Simulation summary

[r2SCAN+rVV10] CdZnSe2 [R3m], at 300 K: intragrain lattice thermal conductivity along a for a grain size of 100 nm = 3.5 W m-1 K-1, lattice thermal conductivity along the b axis within a single 100 nm grain = 3.5 W m-1 K-1, grain-interior phonon thermal conductivity parallel to c at 100 nm grain size = 2.7 W m-1 K-1
[r2SCAN] Mo₂RuB₂ [Pnnm, No. 58]: E_f = -0.41 eV per atom